CdHgO2 (space group P63/mmc) was studied in r2SCAN+D3(BJ)-ATM, where its unit cell volume equals 130.1 Å³ and its number of formula units Z equals 2.

V3RuCN (space group C2) was studied in SevenNet-l3i5 (machine-learned potential), where its unit cell volume (Z = 2) equals 131.8 Å³ and its volume per atom equals 10.98 Å³.

Within PET-OMAD-S (machine-learned potential), CdMgP4Si2 (space group I-4) is found to have a unit-cell volume of 333.0 Å³ and a number of formula units Z of 2.

Pt2Se6Zr (space group P-3m1) was studied in r2SCAN+rVV10, where its unit-cell volume equals 203.8 Å³, its number of formula units Z equals 1 and its volume per atom equals 22.65 Å³.

Within r2SCAN+rVV10, Hf21Se6Te8 (space group Imm2) is found to have a unit-cell volume of 1610 Å³, a number of atoms in the cell of 70 and a volume per atom of 23.00 Å³.

YRh2Pt3 (space group Cmmm) was studied in DFT-r2SCAN, where its volume of the conventional unit cell (12 atoms) equals 209.0 Å³ and its volume per atom equals 17.42 Å³.

Within PET-OMat-S (machine-learned potential), CWZr (space group P3m1) is found to have a cell volume V of 43.38 Å³ and a number of formula units Z of 1.

Within DFT-r2SCAN, Cu3O5Sr2 (space group Cmmm) is found to have a unit cell volume (Z = 2) of 264.2 Å³.

Within DFT-r2SCAN, Ba2PtCuZn6 (space group R-3m) is found to have a volume of the unit cell (hexagonal axes, 30 atoms) of 654.3 Å³ and a volume per atom of 21.81 Å³.

Within r2SCAN+rVV10, C2EuO6Sr (space group P3m1) is found to have a unit cell volume of 126.3 Å³ and a number of formula units Z of 1.

BaAl2TiO6 (space group R32) was studied in SevenNet-l3i5 (machine-learned potential), where its unit-cell volume (hexagonal axes, 30 atoms) equals 331.7 Å³.

Within DFT-r2SCAN, B12Pa (space group P63/mmc) is found to have a unit-cell volume of 210.6 Å³ and a number of formula units Z of 2.

YSbO3 (space group R-3) was studied in r2SCAN+rVV10, where its cell volume V (hexagonal axes) equals 535.5 Å³ and its number of formula units Z equals 6.

Within DFT-r2SCAN, Ga3AlN2As2 (space group P3m1) is found to have a conventional cell volume (8 atoms) of 130.8 Å³.

Within DFT-PBEsol, HfN4Nb3 (space group Pmm2) is found to have a volume of the unit cell of 85.32 Å³, a number of atoms in the cell of 8 and a volume per atom of 10.67 Å³.

Within DFT-r2SCAN, Ni3PdPt4 (space group I4/mmm) is found to have a volume of the conventional unit cell of 218.6 Å³ and a number of atoms in the cell of 16.

Within DFT (LDA), KRbAl2S4 (space group Pm) is found to have a unit-cell volume (8 atoms) of 223.7 Å³.

Within DFT-r2SCAN, AlCuTi (space group Imma) is found to have a unit-cell volume of 173.5 Å³ and a number of atoms in the cell of 12.

Cl6MnRb2 (space group Fm-3m) was studied in r2SCAN+U, where its conventional cell volume (Z = 4) equals 976.3 Å³ and its volume per atom equals 27.12 Å³.

Within DFT-r2SCAN, MnCr2O4 (space group Fd-3m) is found to have a unit cell volume (56 atoms) of 599.3 Å³.

Within SevenNet-0 (machine-learned potential), GeNi2Pt2Si3 (space group Pm) is found to have a unit-cell volume of 113.0 Å³ and a number of formula units Z of 1.

Within DFT-r2SCAN, Co2Al3 (space group I4/mmm) is found to have a unit cell volume (Z = 2) of 121.9 Å³.

Within DFT-PBE, Cs2Sn2Tl (space group C2/c) is found to have a cell volume V of 2086 Å³ and a number of atoms in the cell of 40.

ZnSbCl7 (space group P-1) was studied in r2SCAN+rVV10, where its unit-cell volume (18 atoms) equals 451.1 Å³.